Task: estimate the r²SCAN+rVV10 result for t-SnBaF₄(001) surface (terminated by Sn over 2 F).
Answer: cleavage energy 20.4 meV/Å^2 and directionally averaged tensile surface stress 0.0 N/m

Task: estimate the r²SCAN+rVV10 result for the (0001) surface of Mg2Ga2SeS4 [P-3m1] (ending in S over Ga).
Answer: cleavage energy 16.2 meV/Å^2 and directionally averaged tensile surface stress 0.1 N/m